{"compound": "K₃SmGa₃B₁₂S₁₂I", "space_group": "P6₃22, #182", "method": "vdW-DF-cx", "volume of the conventional unit cell [Å³]": 1329, "number of atoms in the cell": 64}